DFT results

crystal & symmetry & method & ρλ figure of merit along the worst transport axis [×10⁻¹⁶ Ω m²] \\
\hline
AcIr3Ge2 & P6/mmm & r2SCAN meta-GGA & 39.7 \\